Compound  Symmetry  System  Method  Remark  Result  measured
glassy TiO2-Nb2O5-Bi2O3 (19.2 mol% Nb2O5 and 9 mol% Bi2O3, balance TiO2)  -  -  r²SCAN+rVV10  a learned potential made the glass  dens. 4.985 g cm⁻³; Young's modulus 100 GPa; average cation coordination number 5.84; mean bond length 2.028 angstrom; formation energy E_f -2.93 eV/atom  -
monoclinic Zn2In2NbN5  P21  -  DFT (r2SCAN)  -  crystallographic density D_x 6.34 g cm⁻³; decomposition energy (negative if stable) 12 meV/atom; cohesive energy 4.21 eV/atom  -
CrAl4  Im-3m  -  DFT (PBEsol)  -  crystallographic density D_x 2.96 g cm⁻³; decomposition energy (negative if stable) 149 meV/atom  -
tetragonal Mg7Mn5V4O16  P-4m2  -  DFT (r2SCAN)  -  crystallographic density D_x 4.73 g cm⁻³; decomposition energy (negative if stable) 80 meV/atom; cohesive energy 5.31 eV/atom  -
monoclinic Mg2SnGeN4  Pc  -  DFT (r2SCAN)  -  crystallographic density D_x 4.80 g cm⁻³; decomposition energy (negative if stable) 6 meV/atom; cohesive energy 4.33 eV/atom  -
trigonal Mg2Bi  P-3m1  -  DFT (r2SCAN)  -  crystallographic density D_x 4.49 g cm⁻³; cohesive energy 2.06 eV/atom; N(E_F) 0.015 per eV per atom  -
Tc5RuSb  P21/m  -  DFT (r2SCAN)  -  crystallographic density D_x 10.57 g cm⁻³; decomposition energy (negative if stable) 86 meV/atom; cohesive energy 5.72 eV/atom; N(E_F) 0.81 per eV per atom  -
orthorhombic V2FeCoPtNi3  Imm2  -  DFT (PBEsol)  -  crystallographic density D_x 10.48 g cm⁻³; average nearest-neighbor distance 2.498 angstrom; average nearest-neighbor distance around Fe (CN = 12) 2.526 angstrom; average nearest-neighbor distance around Co (CN = 12) 2.526 angstrom  -
rhombohedral In4C3  R-3m  -  DFT (r2SCAN)  -  crystallographic density D_x 6.93 g cm⁻³; decomposition energy (negative if stable) 887 meV/atom; cohesive energy 3.75 eV/atom; N(E_F) 0.01 per eV per atom  -
triclinic Rb2ThAu6  P1  non-spin-polarized  r²SCAN+rVV10  -  crystallographic density D_x 11.56 g cm⁻³; cohesive energy 3.74 eV/atom; N(E_F) 0.344 per eV per atom  -
tetragonal LaNiRhGaSb  P4/nmm  -  DFT (r2SCAN)  -  crystallographic density D_x 8.30 g cm⁻³  -
glassy Y2O3-SiO2 (29.1 mol% SiO2, balance Y2O3)  -  -  r²SCAN+rVV10  a learned potential made the glass  mass density ρ_m 4.75 g cm⁻³  -
Ti4FeCoPd3Sn4  P42mc  -  DFT (r2SCAN)  -  crystallographic density D_x 7.80 g cm⁻³; decomposition energy (negative if stable) 35 meV/atom; cohesive energy 4.61 eV/atom; N(E_F) 0.27 per eV per atom  -
rhombohedral LiNbO3  R3c  -  DFT (r2SCAN)  -  crystallographic density D_x 4.64 g cm⁻³; decomposition energy (negative if stable) -27 meV/atom; cohesive energy 6.10 eV/atom  density 4644 kg/m³ (single crystal, 277 K)
orthorhombic Nb2SiO5  Fdd2  -  DFT (r2SCAN)  -  crystallographic density D_x 4.74 g cm⁻³; decomposition energy (negative if stable) 219 meV/atom; cohesive energy 6.50 eV/atom  -
monoclinic Y10BC  P2/m  superlattice with a 1 + 1 repeat  DFT (r2SCAN)  -  crystallographic density D_x 4.330 g cm⁻³; average nearest-neighbor distance 3.028 angstrom; lattice constant a 6.437 angstrom; b 3.574 angstrom; cell length c 15.38 angstrom; conventional-cell β 98.73 deg  -